PBEsol run on Ba2MgIn3 in Cm finished: volume of the unit cell (Z = 2) = 379.1 Å³
r2SCAN+rVV10 run on YSc₂InN in P4/mmm, No. 123 finished: volume of the unit cell (5 atoms) = 95.90 Å³
PET-OMat-S (machine-learned potential) run on KEuPd₅Cu₅ in Cmm2, No. 35 finished: volume of the unit cell = 418.7 Å³, number of atoms in the cell = 24, volume per atom = 17.45 Å³
r2SCAN+rVV10 run on Fr₃AuI₆ in Immm, No. 71 finished: volume of the unit cell = 967.2 Å³, number of formula units Z = 2
optB86b-vdW run on wurtzite ammonium fluoride finished: volume of the unit cell (12 atoms) = 123.0 Å³
LDA run on TaCo₃Al₂ in P4/mmm, No. 123 finished: volume of the unit cell (6 atoms) = 70.51 Å³
PBE run on SrCa₂NSb in P4/mmm, No. 123 finished: volume of the unit cell = 124.2 Å³, number of formula units Z = 1
PBEsol run on PuNiC2 in Amm2 finished: volume of the unit cell (Z = 2) = 95.62 Å³
r2SCAN run on SrPt₆B₄ in P-3m1, No. 164 finished: volume of the unit cell = 172.9 Å³, number of formula units Z = 1
PBEsol run on Ga₂SiSe in I-42d, No. 122 finished: volume of the unit cell = 367.1 Å³, number of atoms in the cell = 16
OFR2 run on Ta₄Nb₂Mo in Cmmm, No. 65 finished: volume of the unit cell (14 atoms) = 249.7 Å³, volume per atom = 17.84 Å³
MACE-MPA-0 (machine-learned potential) run on Mg₃ZnO₄ in Imm2, No. 44 finished: volume of the unit cell = 182.1 Å³, number of atoms in the cell = 16
BEEF-vdW run on SrZnIn in C2/m, No. 12 finished: volume of the unit cell (12 atoms) = 337.2 Å³
PBEsol run on TiV7O16 in P1 finished: volume of the unit cell = 240.9 Å³, number of formula units Z = 1
HISS run on NiAu₂CuSn₄ in C2/m, No. 12 finished: volume of the unit cell = 317.3 Å³, number of formula units Z = 2
r2SCAN run on MgZr4Pd5 in P4/mmm finished: volume of the unit cell (Z = 1) = 181.0 Å³
r2SCAN+rVV10 run on BaAl₂Te₄ in I422, No. 97 finished: volume of the unit cell (14 atoms) = 491.3 Å³
r2SCAN run on Mg2Au3 in I4/mmm finished: volume of the unit cell = 175.0 Å³, number of formula units Z = 2
r2SCAN+rVV10 run on InGaSb₄ in P3m1, No. 156 finished: volume of the unit cell = 2241 Å³, number of formula units Z = 12
HSE06 run on HfAlIr2 in Fm-3m finished: volume of the unit cell (Z = 4) = 249.3 Å³, volume per atom = 15.58 Å³
PBEsol run on LaNiBi in F-43m, No. 216 finished: volume of the unit cell (Z = 4) = 291.1 Å³
PET-OMAD-S+D3(BJ) (machine-learned potential) run on In₃Al₂As₂P₃ in Imm2, No. 44 finished: volume of the unit cell (20 atoms) = 472.6 Å³
r2SCAN run on Y₃MoN₅ in P4/nmm, No. 129 finished: volume of the unit cell = 275.9 Å³, number of formula units Z = 2
r2SCAN+SOC run on Sc₆Cu₄AlIn in I4/mmm, No. 139 finished: volume of the unit cell = 438.7 Å³, number of formula units Z = 2
PBE run on LaCoAl4 in Pmma finished: volume of the unit cell = 219.4 Å³, number of formula units Z = 2
r2SCAN run on Tb₅Ni₂Tl in I4/mcm, No. 140 finished: volume of the unit cell = 787.2 Å³, number of atoms in the cell = 32, volume per atom = 24.60 Å³
r2SCAN run on gallium in R-3m, No. 166 finished: volume of the unit cell (hexagonal axes) = 780.0 Å³, number of atoms in the cell = 36
r2SCAN run on In₅Sn in Cmmm, No. 65 finished: volume of the unit cell (12 atoms) = 317.9 Å³
BEEF-vdW run on KInS₂ in C2/c, No. 15 finished: volume of the unit cell (64 atoms) = 1902 Å³
PET-OMat-S (machine-learned potential) run on Ag5Co in P4/mmm finished: volume of the unit cell (6 atoms) = 100.1 Å³
PBEsol run on Al3N2As in P3m1 finished: volume of the unit cell = 81.39 Å³, number of formula units Z = 1
r2SCAN+U run on KTi(SO₄)₂·H₂O in P2₁/m, No. 11 finished: volume of the unit cell (30 atoms) = 360.6 Å³